First-principles data

RuOF3 (P212121), at 600 kelvin
functional: r2SCAN
50% quantile of the κL-weighted phonon frequency distribution for a 100 nm grain size: 62 cm^-1
90% quantile of the κL-weighted phonon frequency distribution for a 100 nm grain size: 307 cm^-1

Y2Cu6Al (P-3m1), Sc substituting for Y, 1 in 6
functional: r2SCAN
lattice parameter a: 5.386 Å
c: 5.618 Å
mean dopant–neighbour distance over the 18 closest atoms: 3.122 Å
volume change per atom: -1.546 %

intermetallic Fe4CoAl2 (R-3m), single Co ↔ Fe site swap, charge: 0
functional: r2SCAN
formation energy of a pair of neighbouring anti-site defects: -0.03 eV

Y3Cu6Ga5 (Immm)
functional: r2SCAN
unscreened plasma energy of the conduction electrons: 4.17 eV
minimum unscreened plasma energy over polarizations: 3.67 eV
first (lowest) plasmon energy: 14.12 eV
localized surface plasmon resonance quality factor −ε1/ε2 at 633 nm: 0.32
solar absorptance of an opaque sample: 39 %
luminous transmittance of a 10 nm thick film: 30 %

intermetallic Ta12W (R-3m)
functional: r2SCAN
unscreened plasma energy of the conduction electrons: 2.56 eV
minimum unscreened plasma energy over polarizations: 2.20 eV
first (lowest) plasmon energy: 21.57 eV
solar absorptance of an opaque sample: 39 %
luminous transmittance of a 10 nm thick film: 15 %
hyperbolic spectral bandwidth Δ(ħω): 0.00 eV

SrSc2Te4 (Cmcm)
functional: r²SCAN+rVV10
bulk modulus: 49 GPa

Ca2SbS (R-3m)
functional: r²SCAN+rVV10
CIELAB lightness: 65
redness (a*): 19
CIELAB b* (+ yellow, − blue): 31
CIELAB chroma C*: 36

SrRu2O6 (strontium ruthenium oxide) (P-31m)
functional: r2SCAN
root mean square atomic displacement (Sr, ∥ c, 298 K): 0.079 Å
rms vibrational amplitude of strontium in a direction perpendicular to c at 298 K: 0.097 Å
root mean square atomic displacement (Ru, ∥ c, 298 K): 0.081 Å
rms vibrational amplitude of ruthenium in a direction perpendicular to c at 298 K: 0.065 Å
root mean square atomic displacement (O, ∥ c, 298 K): 0.100 Å
rms vibrational amplitude of oxygen in a direction perpendicular to c at 298 K: 0.089 Å